crystal & space group & functional & result \\
\hline
La3CoO6 & Cmc21 & r2SCAN+U & energy above hull 9 meV/atom; density 6.00 g/cm³ \\
Cs4As2S5 & No. 8 & r2SCAN+rVV10 & energy above hull 40 meV/atom; cohesive energy 3.25 eV/atom; density 3.42 g/cm³ \\